Computed values

Formula; Space group; Theory; Result
CsCl-type NdHg(100)/rhombohedral YOF(0001) interface; -; r2SCAN+rVV10; "shortest distance across the interface 2.42 Å; interface dipole potential 1.07 eV"
tetragonal Ti₂MoCo₄Al; #123; r2SCAN; cell volume per atom 13.0 Å³ per atom
trigonal Sr₆N₃Cl₂F; #164; rev-vdW-DF2; cell volume per atom 21.4 Å³ per atom
orthorhombic ordered Mg₀.₅Zn₀.₅Te; #26; r2SCAN+rVV10; "Vzz(Mg) -0.21 ×10²¹ V/m²; EFG asymmetry parameter η at the Mg site 0.25; abs(CQ) for Mg 1.01 MHz; maximum magnesium nuclear quadrupole resonance (NQR) frequency 0.300 MHz; Vzz(Zn) -0.41 ×10²¹ V/m²; EFG asymmetry parameter η at the Zn site 0.76"